Calculated properties

Ba3GeO5 (space group P-43m) / r2SCAN+D3(BJ)-ATM / lowest zone-center optical phonon frequency (negative if imaginary): 42.40 cm^-1 / ⟨ε∞⟩: 3.436 / mean long-wavelength refractive index: 1.854 / extraordinary minus ordinary refractive index: 0.000; vs experiment: Ba3GeO5 (tetragonal): refractive index 1.91 (at 589 nm, greatest principal value)
Ag3FO4S (space group P-43m), under uniaxial strain of -2% in the [110] direction / r2SCAN / lowest zone-center optical phonon frequency (negative if imaginary): 24.87 cm^-1
ScFeO3 (space group Amm2), on the lattice of TiFeO3 / r2SCAN / lowest zone-center optical phonon frequency (negative if imaginary): 158.9 cm^-1
F6HgInMo (space group P312), with the lattice vectors of MoZnInF6 / PBEsol / lowest zone-center optical phonon frequency (negative if imaginary): -122.8 cm^-1
AgIn2Zn (space group Pm) / r2SCAN / lowest zone-center optical phonon frequency (negative if imaginary): 57.41 cm^-1
AgAuCaIn (space group F-43m) / PET-OMAD-S (machine-learned potential) / lowest zone-center optical phonon frequency (negative if imaginary): 62.33 cm^-1
AlGeTa4 (space group I422) / vdW-DF2 / lowest zone-center optical phonon frequency (negative if imaginary): 84.95 cm^-1
As2CaSr2 (space group P-3m1) / LDA / lowest zone-center optical phonon frequency (negative if imaginary): 90.18 cm^-1
AlAsGa3Sb3 (space group Pm) / MACE-MPA-0 (machine-learned potential) / lowest zone-center optical phonon frequency (negative if imaginary): 46.43 cm^-1
BiHfTi2 (space group P4/mmm) / HSE12s / lowest zone-center optical phonon frequency (negative if imaginary): 99.88 cm^-1
AsAuLa (space group P63/mmc) / SevenNet-l3i5 (machine-learned potential) (remark: doubtful: it relaxed to a cell whose proportions differ from the given one's by over 8%) / lowest zone-center optical phonon frequency (negative if imaginary): -46.73 cm^-1
ordered Mg0.75Hg0.25Te (space group P-43m), at a pressure of 8 GPa / PBEsol / lowest zone-center optical phonon frequency (negative if imaginary): -31.13 cm^-1
Mg6GeO8 (space group Fm-3m) / PET-OMAD-S (machine-learned potential) / lowest zone-center optical phonon frequency (negative if imaginary): 204.6 cm^-1 / lattice thermal conductivity at 300 K, averaged over x, y and z: 14.37 W/(m K) / Tr(κL)/3 at 300 K with zero isotopic mass variance: 14.79 W/(m K)
VTiWSi6 (space group P2) / PBEsol / lowest zone-center optical phonon frequency (negative if imaginary): 142.6 cm^-1 / λe-ph: 0.374 / electron mean free path at 300 K: 6.614 nm
Ba2CaSb2Sc (space group P-4m2) / optB88-vdW / lowest zone-center optical phonon frequency (negative if imaginary): 48.68 cm^-1
InO2V (space group R-3m), applied [0001]–[1-100] shear of +1.5% / r2SCAN / lowest zone-center optical phonon frequency (negative if imaginary): 61.73 cm^-1
BiPSe3 (space group R3m), at a pressure of 3 GPa / r2SCAN+D3(BJ) / lowest zone-center optical phonon frequency (negative if imaginary): -71.68 cm^-1
MnNb5 (space group P4/mmm) / PBEsol / lowest zone-center optical phonon frequency (negative if imaginary): 63.59 cm^-1
MgNi2Zr (space group Amm2) / SevenNet-l3i5 (machine-learned potential) / lowest zone-center optical phonon frequency (negative if imaginary): 124.6 cm^-1
Bi3La3LuSb3Y2 (space group Cm) / r2SCAN / lowest zone-center optical phonon frequency (negative if imaginary): 60.18 cm^-1
AlMg2Pd2 (space group Immm) / MACE-MPA-0 (machine-learned potential) / lowest zone-center optical phonon frequency (negative if imaginary): 71.86 cm^-1
AgNCO (space group P21/m), -4.5% uniaxial strain along [100], other dimensions held / PET-MAD-S 1.6+D3(BJ) (machine-learned potential) / lowest zone-center optical phonon frequency (negative if imaginary): 36.68 cm^-1
As2BiSb (space group R3m) / rVV10 / lowest zone-center optical phonon frequency (negative if imaginary): 37.85 cm^-1
Hf2MgRh (space group P4mm), at a pressure of 6 GPa / PBEsol / lowest zone-center optical phonon frequency (negative if imaginary): 123.2 cm^-1
wolframite-type MoNiO4 (space group P2/c), biaxially strained by +1% in the (010) plane / MACE-MPA-0 (machine-learned potential) (remark: not the ground state) / lowest zone-center optical phonon frequency (negative if imaginary): 87.11 cm^-1
Cd2S2Te3Zn3 (space group R3m), (0001)-plane biaxial strain: +2.4%, cell clamped out of plane / r2SCAN / lowest zone-center optical phonon frequency (negative if imaginary): 26.56 cm^-1
Rb2KTlI4 (space group P2/m) / PBEsol / lowest zone-center optical phonon frequency (negative if imaginary): 21.99 cm^-1
CsHI2 (space group I4/mcm) / PBEsol / lowest zone-center optical phonon frequency (negative if imaginary): 18.74 cm^-1 / ⟨ε∞⟩: 3.403 / mean long-wavelength refractive index: 1.845 / extraordinary minus ordinary refractive index: -0.250
OTa6 (space group C2/m), biaxially strained by +2.4% in the (001) plane / SevenNet-0 (machine-learned potential) / lowest zone-center optical phonon frequency (negative if imaginary): 35.86 cm^-1
Y3Ru2In (space group P4/mmm) / PBEsol / lowest zone-center optical phonon frequency (negative if imaginary): 64.99 cm^-1 / phonon contribution to the basal-plane electrical resistivity at 300 K: 10.76 uOhm cm / phonon resistivity ρph parallel to c at T = 300 K: 15.71 uOhm cm / λe-ph: 0.286 / electron mean free path at 300 K: 11.78 nm
CuSbZn (space group Cmcm), with the lattice vectors of CuZnBi / rVV10 / lowest zone-center optical phonon frequency (negative if imaginary): 48.93 cm^-1
infinite-layer BaCuO2 / r2SCAN / lowest zone-center optical phonon frequency (negative if imaginary): 138.9 cm^-1